According to r2SCAN, In<sub>2</sub>AlGaNSb<sub>3</sub> (space group Pmm2) has a mean Ga–neighbor distance (2 nearest neighbors) of 2.271 Å.